First-principles data

Formula, Space group, Theory, Edge ratio ν_high/ν_low of the lowest-lying vibrational band gap predicted by an ML potential (1 for a gapless spectrum), Zero-point vibrational energy (ZPVE) from a machine-learning interatomic potential [meV atom⁻¹], Vibrational entropy at 298 K from a machine-learning potential [J/(mol K)]
Ni6Si2B, P-62m, "a learned potential, harmonic, on a structure that the potential relaxed and DFT didn't", 1.04, 48.3, 218.7